With VASP (RPBE), we obtain for the Rh/Ru(0001) overlayer system at 190 °C with −0.2% applied strain an ε$_{d}$ of -1.91 eV, a minimum exchange energy with the second layer of 0.35 eV, an adsorption energy of CO of -1.37 eV and a stretching frequency ν(C–O) for top-site CO of 2034 cm^-1.